Computed values

LDA run on trigonal Te (space group P3121) finished: unit cell volume (3 atoms) = 96.35 Å³
PBEsol run on Co3RhNi4Cu6 intermetallic (space group Pm) finished: unit cell volume = 154.9 Å³, number of formula units Z = 1, volume per atom = 11.07 Å³
r2SCAN run on Al4Ga2N3P3 (space group P3m1) finished: unit cell volume (12 atoms) = 181.7 Å³, volume per atom = 15.14 Å³
r2SCAN run on α-Ga4GeO8 finished: unit cell volume = 282.1 Å³, number of formula units Z = 2
r2SCAN+rVV10 run on YTlO2Br2 (space group Pmmn) finished: unit cell volume = 280.6 Å³, number of atoms in the cell = 12
MS2 run on NaCaCdAs (sodium calcium cadmium arsenide) (space group F-43m) finished: unit cell volume (16 atoms) = 385.5 Å³, volume per atom = 24.09 Å³
r2SCAN run on Co4CuC4 (cobalt copper carbide) (space group P-3m1) finished: unit cell volume (9 atoms) = 84.87 Å³, volume per atom = 9.430 Å³
r2SCAN run on Sr3Zn9Al2 intermetallic (space group Immm) finished: unit cell volume = 563.9 Å³, number of formula units Z = 2
r2SCAN run on tetragonal SnSrO3 (space group I4/mcm) finished: unit cell volume = 266.3 Å³, number of atoms in the cell = 20
MACE-MPA-0 (machine-learned potential) run on LaAuTe2 (space group C2/m) (remark: doubtful: it relaxed to a cell whose proportions differ from the given one's by over 8%) finished: unit cell volume = 293.1 Å³, number of atoms in the cell = 8
MACE-MPA-0 (machine-learned potential) run on GaTlSeTe (space group Pm) finished: unit cell volume (16 atoms) = 490.1 Å³
r2SCAN+rVV10 run on Cu2Tl2SiO4 (space group C2/c) finished: unit cell volume (36 atoms) = 613.1 Å³
EAM (force field) run on W2Ni intermetallic (space group I4/mcm) finished: unit cell volume = 171.3 Å³, number of formula units Z = 4
r2SCAN run on In4AlP4As (space group Imm2) finished: unit cell volume = 502.5 Å³, number of formula units Z = 2
PBEsol+D3 run on In3AlTe6 (space group R3) finished: unit cell volume (hexagonal axes) = 890.8 Å³, number of atoms in the cell = 30
r2SCAN run on RuCuZn2 intermetallic (space group R-3m) finished: unit cell volume (hexagonal axes, Z = 3) = 158.1 Å³